DyMnO3 [Pnma], at 600 K by r²SCAN+U -> median mean free path (MFP) of heat-conducting phonons 13 nm, median group velocity v_g of the heat carriers 2.7 km/s, median relaxation time of heat-carrying phonons 4.1 ps
AgPtIn3 [P2/m] by r2SCAN meta-GGA -> formation energy per atom -0.28 eV/atom